First-principles data

Crystal, Symmetry, Functional, Result
L10 PtPd, -, PBE, unit-cell volume (Z = 1) 30.78 Å³
V2S5, C2/c, r2SCAN+D3(BJ), cell volume V (28 atoms) 504.0 Å³; volume per atom 18.00 Å³
orthorhombic In2Te3, No. 44, "PET-MAD (a learned potential that was trained on r2SCAN), at its own relaxed structure and not DFT's", unit cell volume (Z = 2) 369.4 Å³
tetragonal Cu3Zn, No. 123, SOGGA11, cell volume V (Z = 1) 53.03 Å³
AlB2-type YB2, No. 191, optB88-vdW, unit cell volume 36.43 Å³; number of formula units Z 1
rhombohedral Sc4CoIr2, No. 166, r2SCAN, "unit-cell volume (hexagonal axes, Z = 3) 384.7 Å³"
orthorhombic Ti4CdAu, No. 59, PBEsol, unit-cell volume (Z = 2) 203.9 Å³; volume per atom 17.00 Å³
orthorhombic InS, No. 42, r2SCAN+D3(BJ), unit-cell volume 428.3 Å³; number of atoms in the cell 16
tetragonal Ni2BeH, No. 119, PBE, cell volume 63.76 Å³; number of atoms in the cell 8
tetragonal MoCu8, No. 139, PBEsol, conventional cell volume (18 atoms) 217.1 Å³
Ag2Be6S7, I-4m2, PBE, volume of the unit cell 454.8 Å³; number of atoms in the cell 30
orthorhombic ZrTi2O6, No. 21, SevenNet-0 (machine-learned potential), volume of the conventional unit cell (18 atoms) 397.3 Å³; volume per atom 22.07 Å³